With r2SCAN+U, we obtain for triclinic barium vanadium oxide (BaV13O18) (No. 2) a stiffness coefficient c44 of 92.7 GPa, a stiffness coefficient c55 of 98.5 GPa, a stiffness coefficient c66 of 99.7 GPa, a stiffness coefficient c14 of 8.5 GPa, a stiffness coefficient c15 of -9.2 GPa and a stiffness coefficient c16 of -10.8 GPa.
Calculations on monoclinic MnSiO3 (manganese metasilicate) (No. 15) with r2SCAN+U yield a stiffness coefficient c44 of 62.5 GPa, a stiffness coefficient c55 of 37.4 GPa, a stiffness coefficient c66 of 49.7 GPa, a stiffness coefficient c15 of 28.8 GPa, a stiffness coefficient c25 of 16.9 GPa and a stiffness coefficient c35 of 28.6 GPa.
Calculations on cubic calcium silver nitride (Ca19Ag8N7) (No. 225) with r²SCAN yield a stiffness coefficient c11 of 84.8 GPa, a stiffness coefficient c12 of 29.2 GPa and a stiffness coefficient c44 of 18.8 GPa.
With r2SCAN+rVV10, we obtain for C7H9N2NaO6 (P-1) a stiffness coefficient c45 of 1.8 GPa, a stiffness coefficient c46 of 0.1 GPa and a stiffness coefficient c56 of 0.2 GPa.